{"formula": "Cu2Rh3", "sg": "R-3m", "xc": "TM", "unit cell volume (hexagonal axes) [Å³]": 194.1, "number of formula units Z": 3}
{"formula": "Pd2MgCa2", "sg": "P4/mbm", "xc": "r2SCAN", "unit cell volume (10 atoms) [Å³]": 227.6, "volume per atom [Å³]": 22.76}
{"formula": "MgCN2", "sg": "F222", "xc": "r2SCAN", "unit cell volume (Z = 4) [Å³]": 208.8}
{"formula": "HgMg2", "sg": "Pnma", "xc": "LDA", "unit cell volume (12 atoms) [Å³]": 232.4}
{"formula": "MoRu", "sg": "P-6m2", "xc": "r2SCAN+SOC", "unit cell volume [Å³]": 29.06, "number of formula units Z": 1}
{"formula": "K2UO4", "sg": "I4/mmm", "xc": "MACE-MPA-0 (machine-learned potential)", "unit cell volume (Z = 2) [Å³]": 257.2}
{"formula": "NiPd2Si2", "sg": "P3m1", "xc": "PBEsol", "unit cell volume [Å³]": 150.6, "number of atoms in the cell": 10, "volume per atom [Å³]": 15.06}
{"formula": "alpha-WO3", "sg": "P4/nmm", "xc": "PET-MAD-S 1.6 (machine-learned potential)", "unit cell volume (Z = 2) [Å³]": 111.1}